Calculated properties

crystal; symmetry; method; result
AlB3As4; P-43m; GFN1-xTB (tight binding); volume of the unit cell (Z = 1) 121.2 Å³
AlB3P4; P-43m; GGA-PBE; "unit cell volume (Z = 1) 111.7 Å³; volume per atom 13.96 Å³"